Simulation summary

Calculations on Ca₂F₆Ti in #59 with r2SCAN+U yield a total spin moment of 0.00 μB/formula unit. With r²SCAN, we obtain for Al₃FeNi₆ in #11 a total spin moment of 4.57 μB/formula unit. With r²SCAN, we obtain for AsO₆SnV in #149 (remark: not the ground state) a total spin moment of 1.97 μB/formula unit. Calculations on Cr₂Ge₂TiZr in #129 with r²SCAN yield a total spin moment of 0.00 μB/formula unit. Calculations on Ag₂GeMgO₄ in #7 with HSE yield a total spin moment of 0.00 μB/formula unit. With r2SCAN+rVV10, we obtain for As₃Ge₃Li in #12 a total spin moment of 0.00 μB/formula unit. Calculations on Cl₅GdRb₂ in #63 with r2SCAN+rVV10 (remark: the magnetic order is undecided) yield a total spin moment of 7.00 μB/formula unit. With r²SCAN, we obtain for O₈PoTh₃ in #8 a total spin moment of 0.00 μB/formula unit.